Calculated properties

Ba2AlTaO6 in Fm-3m by r2SCAN meta-GGA → m*_DOS (electrons) 3.6 m0, conduction band effective density of states N_c at 300 K 1.7e+20 cm^-3, energy of the next conduction band above the lowest one 0.00 eV, hole effective mass m_p* 2.0 m0, hole density-of-states effective mass 6.7 m0, effective density of states in the valence band at 300 K 4.3e+20 cm^-3
CsSmZnTe3 in Cmcm by r²SCAN+rVV10 → m*_DOS (electrons) 0.96 m0, conduction band effective density of states N_c at 300 K 2.3e+19 cm^-3, energy of the next conduction band above the lowest one 0.20 eV, hole effective mass m_p* 0.46 m0, hole density-of-states effective mass 0.78 m0, effective density of states in the valence band at 300 K 1.7e+19 cm^-3
Rb2TmYS4 in P2/m by r²SCAN+rVV10 → m*_DOS (electrons) 1.2 m0, conduction band effective density of states N_c at 300 K 3.1e+19 cm^-3, energy of the next conduction band above the lowest one 0.01 eV, hole effective mass m_p* 0.88 m0, hole density-of-states effective mass 1.8 m0, effective density of states in the valence band at 300 K 5.9e+19 cm^-3
triclinic C₁₀H₈ClN₃O₂Zn in P1̄, #2 by r²SCAN+rVV10 → m*_DOS (electrons) 6.7 m0, conduction band effective density of states N_c at 300 K 4.3e+20 cm^-3, energy of the next conduction band above the lowest one 0.26 eV, hole effective mass m_p* 16 m0, hole density-of-states effective mass 9.4 m0, effective density of states in the valence band at 300 K 7.2e+20 cm^-3